alpha-zinc diphosphide was studied in r2SCAN, where its thermal-expansion term (dE_g/dT)_TE at room temperature equals 0.03 meV/K, its zero-point lattice expansion (ZPLE) contribution to the band gap ZPR equals 8 meV and its lattice-expansion term of the band-gap renormalisation at room temperature equals 13 meV.
Within PBEsol, a neutral zirconium vacancy defect (VZr) in Zr2Cu2Zn (space group P4/mbm, no. 127) (simulation box of 30 atoms) is found to have an electronic DOS in a window of about ±0.4 eV centered on the Fermi energy of 0.929 states/eV per atom.
Ba7Sr8 (space group P42/mnm, no. 136) was studied in r2SCAN, where its calculated bandgap energy equals 0.00 eV.
TiTaO4 (space group Pc, no. 7) was studied in HSE06, where its magnitude of the largest Ti magnetic moment within atomic spheres equals 0.70 Bohr magnetons.